First-principles data

| crystal | symmetry | theory | result |
|---|---|---|---|
| C10H18MnN4O10 | C2/m | r2SCAN+U+rVV10 | nearest-neighbour bond length d(H–O) 0.98 Å; nearest-neighbour bond length d(H–C) 1.08 Å; nearest-neighbour bond length d(C–O) 1.24 Å; nearest-neighbour bond length d(N–C) 1.33 Å; C–C nearest-neighbor distance 1.38 Å; nearest-neighbour bond length d(Mn–O) 2.19 Å |
| Li7NpO6 | R3 | r2SCAN+U | nearest-neighbour bond length d(Li–O) 1.86 Å; nearest-neighbour bond length d(Np–O) 2.13 Å |
| In5MgCa4 | P4/mmm | r2SCAN | nearest-neighbour bond length d(Mg–In) 3.11 Å; nearest-neighbour bond length d(Ca–In) 3.30 Å |
| W3ThCs2O12 | R-3m | r2SCAN | nearest-neighbour bond length d(W–O) 1.88 Å; nearest-neighbour bond length d(Th–O) 2.30 Å; nearest-neighbour bond length d(Cs–O) 3.31 Å |
| CdRu4Sc5 | P4/mmm | r2SCAN | nearest-neighbour bond length d(Sc–Ru) 2.69 Å; nearest-neighbour bond length d(Sc–Cd) 3.12 Å |
| RuPaNi2O8 | Cmmm | r2SCAN+U | nearest-neighbour bond length d(Ru–O) 1.84 Å; nearest-neighbour bond length d(Ni–O) 1.98 Å; nearest-neighbour bond length d(Pa–O) 2.01 Å |
| AgAu3Zn4 | R-3m | r2SCAN | nearest-neighbour bond length d(Au–Zn) 2.68 Å; nearest-neighbour bond length d(Ag–Zn) 2.74 Å |
| Ta3Nb4Au2 | C2/m | r2SCAN | nearest-neighbour bond length d(Ta–Nb) 2.78 Å; nearest-neighbour bond length d(Ta–Au) 2.86 Å |
| TiHf2C3 | P-3m1 | r2SCAN | nearest-neighbour bond length d(Ti–C) 2.23 Å; nearest-neighbour bond length d(Hf–C) 2.29 Å |
| ThBa2S4 | Pbam | r2SCAN+rVV10 | nearest-neighbour bond length d(Th–S) 2.73 Å; nearest-neighbour bond length d(Ba–S) 3.12 Å |
| Tl2GeOS2 | P-1 | r2SCAN+rVV10 | nearest-neighbour bond length d(Ge–O) 1.83 Å; nearest-neighbour bond length d(Ge–S) 2.16 Å; nearest-neighbour bond length d(Tl–S) 2.98 Å |
| NpZn2RbCl8 | R-3 | r2SCAN+rVV10 | nearest-neighbour bond length d(Zn–Cl) 2.18 Å; nearest-neighbour bond length d(Np–Cl) 2.75 Å; nearest-neighbour bond length d(Rb–Cl) 3.62 Å |
| copper(II) selenite | P-1 | r2SCAN+U | nearest-neighbour bond length d(Se–O) 1.67 Å; nearest-neighbour bond length d(Cu–O) 1.92 Å |
| Ca3Ag4Sn7 | C2/m | r2SCAN | nearest-neighbour bond length d(Ag–Sn) 2.69 Å; Sn–Sn nearest-neighbor distance 2.87 Å; nearest-neighbour bond length d(Ca–Sn) 3.31 Å; nearest-neighbour bond length d(Ca–Ag) 3.34 Å |
| Nb3OBr7 | P3m1 | r2SCAN+rVV10 | nearest-neighbour bond length d(Nb–O) 2.07 Å; nearest-neighbour bond length d(Nb–Br) 2.54 Å |
| RbKAs2O6 | C2/c | r2SCAN | nearest-neighbour bond length d(As–O) 1.63 Å; nearest-neighbour bond length d(K–O) 2.79 Å; nearest-neighbour bond length d(Rb–O) 2.89 Å |
| Cu2Ni6N | Fm-3m | r2SCAN | nearest-neighbour bond length d(Ni–N) 1.84 Å; nearest-neighbour bond length d(Ni–Cu) 2.54 Å |
| 2H-molybdenum ditelluride | P6_3/mmc | r2SCAN+rVV10 | nearest-neighbour bond length d(Mo–Te) 2.72 Å |
| Fe2Pd7Pt2 | P-1 | r2SCAN | nearest-neighbour bond length d(Fe–Pt) 2.65 Å; nearest-neighbour bond length d(Fe–Pd) 2.68 Å; nearest-neighbour bond length d(Pd–Pt) 2.69 Å |
| InZn2Mg2 | P4/mbm | r2SCAN | Zn–Zn nearest-neighbor distance 2.46 Å; nearest-neighbour bond length d(Zn–In) 2.71 Å; nearest-neighbour bond length d(Mg–Zn) 2.88 Å |
| Np2CeLi3S6 | C2/m | r2SCAN | nearest-neighbour bond length d(Li–S) 2.73 Å; nearest-neighbour bond length d(Np–S) 2.81 Å; nearest-neighbour bond length d(Ce–S) 2.84 Å |
| NiPu | Cmcm | r2SCAN | Ni–Ni nearest-neighbor distance 2.45 Å; nearest-neighbour bond length d(Pu–Ni) 2.81 Å |
| CdCa4Te5 | R-3m | r2SCAN+rVV10 | nearest-neighbour bond length d(Cd–Te) 3.06 Å; nearest-neighbour bond length d(Ca–Te) 3.16 Å |
| BiYSr | I4/mmm | r2SCAN+rVV10 | nearest-neighbour bond length d(Y–Bi) 3.32 Å; nearest-neighbour bond length d(Sr–Bi) 3.46 Å |